First-principles data

Formula & Space group & Case & Functional & Result \\
\hline
Mg2ScPd2 & C2/m & - & HSE03 & density of states within about 0.2 eV of the Fermi level 0.378 states/eV per atom \\
SrAs & P-62m & - & r²SCAN+rVV10 with HSE06 band edges & p type limit above valence band -0.75 eV \\
Fr2MnF5 & P4/mmm & - & r²SCAN+U & formation energy -2.96 eV per atom \\
BaHfSi3O9 & P-6c2 & - & DFT (r2SCAN) & rms displacement along one axis at 0 K (Ba) 0.042 Å; rms displacement along one axis at 0 K (Hf) 0.029 Å; rms displacement along one axis at 0 K (Si) 0.041 Å; rms displacement along one axis at 0 K (O) 0.058 Å \\
RbBiIn2I6 & R3 & - & r²SCAN+rVV10 & energy above hull 92 meV/atom; cohesive energy 2.43 eV/atom; density 4.62 g/cm³; formation energy with spin-orbit coupling -0.655 eV/atom \\
Na2Ga2GeS6 & Fdd2 & holes & HSE06 + SOC & highest power factor over relaxation time (300 K) 5.0 ×10¹⁰ W/(m K² s); highest power factor over relaxation time (600 K) 8.8 ×10¹⁰ W/(m K² s); highest power factor over relaxation time (900 K) 11 ×10¹⁰ W/(m K² s) \\
Na2AgYBr6 & R3 & - & hybrid DFT (HSE06) & computed least direct gap 4.71 eV; computed band gap with spin-orbit coupling 4.56 eV \\
Ba2SbTe5 & I4mm & - & r²SCAN+rVV10 & resistivity times mean free path along worst axis 275 ×10⁻¹⁶ Ω m² \\